HSE predicts that rhombohedral At1 Br2 Na1 in R-3m, no. 166 has a computed min. direct gap of 1.78 eV, a computed band-gap energy (incl. SOC) of 1.32 eV and a computed SOC-corrected minimum direct gap of 1.40 eV.
HSE predicts that Rb2PtH6 in Fm-3m has a computed min. direct gap of 5.08 eV, a computed band-gap energy (incl. SOC) of 4.94 eV and a computed SOC-corrected minimum direct gap of 4.94 eV.
HSE gives orthorhombic Ag1 Br2 Cl2 Rb2 in Pmm2, no. 25 a computed min. direct gap of 1.48 eV.
r²SCAN predicts that L-LiTa<sub>3</sub>O<sub>8</sub> has a computed min. direct gap of 4.24 eV and a computed band-gap energy (incl. SOC) of 4.13 eV.
HSE gives Mg3TeSe2 in Immm a computed min. direct gap of 1.56 eV and a computed band-gap energy (incl. SOC) of 1.54 eV.
r²SCAN predicts that hexagonal Ag1 O2 Y1 in P6<sub>3</sub>/mmc, no. 194 has a computed min. direct gap of 3.22 eV.
HSE predicts that trigonal Co1 O9 Sr3 Ta2 in P-3m1, no. 164 has a computed min. direct gap of 3.61 eV and a computed band-gap energy (incl. SOC) of 3.39 eV.
r2SCAN+rVV10 gives NaIn2NpCl6 in C2/m a computed min. direct gap of 1.76 eV and a computed band-gap energy (incl. SOC) of 1.37 eV.
HSE predicts that monoclinic Al2 Cd1 O6 Si1 in C2/c, no. 15 has a computed min. direct gap of 4.48 eV and a computed band-gap energy (incl. SOC) of 4.45 eV.
HSE gives monoclinic Ag2 Cl5 Cu2 in P2<sub>1</sub>/m, no. 11 a computed min. direct gap of 1.36 eV.
HSE gives triclinic NaCm(SeO<sub>4</sub>)<sub>2</sub> in P-1, no. 2 a computed min. direct gap of 5.57 eV and a computed band-gap energy (incl. SOC) of 4.86 eV.
HSE gives trigonal Cs2 F6 U1 in P-3m1, no. 164 a computed min. direct gap of 3.58 eV.
HSE gives monoclinic Ca1 Mn1 O6 Y1 Zr1 in Cc, no. 9 a computed min. direct gap of 2.52 eV.
HSE predicts that monoclinic B1 F5 Sr1 in C2/c, no. 15 has a computed min. direct gap of 8.08 eV and a computed band-gap energy (incl. SOC) of 8.08 eV.
r2SCAN+rVV10 gives monoclinic C<sub>10</sub>H<sub>15</sub>NO in P2<sub>1</sub>, no. 4 a computed min. direct gap of 4.82 eV.
HSE gives orthorhombic Ge1 S4 Sr2 in Pnma, no. 62 a computed min. direct gap of 3.31 eV and a computed band-gap energy (incl. SOC) of 3.30 eV.
HSE gives AgBiO2 in P21/m a computed min. direct gap of 2.83 eV.
HSE predicts that triclinic C<sub>10</sub>H<sub>20</sub>MoN<sub>2</sub>O<sub>2</sub> in P-1, no. 2 has a computed min. direct gap of 3.08 eV and a computed band-gap energy (incl. SOC) of 3.07 eV.
HSE predicts that C12H8Br2N4Ni in Pnnm has a computed min. direct gap of 3.06 eV.
HSE gives C8H2O4Br4 in C2/m a computed min. direct gap of 4.54 eV and a computed band-gap energy (incl. SOC) of 4.39 eV.
HSE gives monoclinic Cl6 In1 Ir1 in C2, no. 5 a computed min. direct gap of 3.77 eV, a computed band-gap energy (incl. SOC) of 3.63 eV and a computed SOC-corrected minimum direct gap of 3.69 eV.
r2SCAN+rVV10 gives C24H42As2Cl2Pt in P-1 a computed min. direct gap of 2.89 eV and a computed band-gap energy (incl. SOC) of 2.71 eV.
HSE predicts that monoclinic B3 F1 N2 O1 in Cm, no. 8 has a computed min. direct gap of 6.55 eV.
HSE predicts that tetragonal Bi1 Ca1 Hf1 Ni2 Sb1 in P-4m2, no. 115 has a computed min. direct gap of 0.95 eV.